Computed values

orthorhombic V2O5 (space group Pmmn, No. 59), substitutional carbon on the oxygen site, site 4e at 0.25 0.57 1.0 by r²SCAN+rVV10 with HSE06 band edges -> unpaired electrons (charge +4) 0.00, unpaired electrons (charge +2) 0.00, unpaired electrons (charge +1) 1
γ-Au5Zn8 (space group I-43m, No. 217), (100) face, terminated by a half layer of Au2Zn4, with Au beneath and, on the other side, terminated by a half layer of Au2Zn4, with Au2Zn4 beneath by DFT-r2SCAN -> mean surface energy 0.93 J/m², mean tensile surface stress averaged over directions 1.5 N/m
AuAlSe2 (space group Ibam, No. 72), substitutional fluorine on the selenium site by DFT-HSE06 -> transition level above valence band (+1/-1) 0.62 eV, transition level below conduction band (+1/-1) 1.41 eV
β-Ta2H (space group C222) by DFT-r2SCAN -> shear modulus 72.7 GPa, Young's modulus 196 GPa, Poisson ratio 0.35, density 15.6 g/cm³, hydrostatic bulk modulus 212 GPa, universal anisotropy index 0.18
LiPtBi2 (space group P-3m1, No. 164) by DFT-r2SCAN -> resistivity times mean free path along worst axis 29.5 ×10⁻¹⁶ Ω m²
melt-quenched amorphous silicon boron oxynitride (B/(Si+B) = 0.3, N/(N+O) = 0.43) by r²SCAN+rVV10 (remark: a learned potential made the glass) -> mean Born charge (B) 2.04 e, mean Born charge (N) -2.08 e, mean Born charge (O) -1.78 e, mean Born charge (Si) 3.27 e
AgCd2InS4 (space group I-42m, No. 121), -4.5% biaxial strain in the (001) plane by r²SCAN+D3(BJ)-ATM (remark: doubtful) -> mean electronic relative permittivity 6.110, long-wavelength refractive index (mean over directions) 2.472
C22H26O6S (space group Amm2) by r²SCAN+rVV10 -> volume 9.6 Å³/atom